First-principles data

Q: What does r²SCAN give for Mn3Ni5 in Cmmm?
A: The charge-current spin polarization Pj (majority spin positive) is 28 %, the ħω_p (minimum over directions) is 3.29 eV, the maximum plasma frequency over all directions is 3.79 eV, the ρλ figure of merit is 13.6 10⁻¹⁶ Ω m², the resistivity times electron mean free path along the axis where the product is smallest is 11.1 10⁻¹⁶ Ω m² and the resistivity–mean free path product along the least favorable axis is 17.7 10⁻¹⁶ Ω m².

Task: estimate the r²SCAN result for Ta2BeB2 in P4/mbm.
Answer: charge-current spin polarization Pj (majority spin positive) 0.00 %, ħω_p (minimum over directions) 4.63 eV, maximum plasma frequency over all directions 5.25 eV, ρλ figure of merit 10.8 10⁻¹⁶ Ω m², resistivity times electron mean free path along the axis where the product is smallest 10.4 10⁻¹⁶ Ω m² and resistivity–mean free path product along the least favorable axis 11.5 10⁻¹⁶ Ω m²